Crystal, Space group, Case, Functional, Electron effective mass [mₑ]
boron subphosphide, "R-3m, #166", +2.4% isotropic strain within the (0001) plane, DFT (PBEsol), 0.37
MgZnCd2Te4, "Pmm2, #25", superlattice period 1 + 1, BLYP, 0.10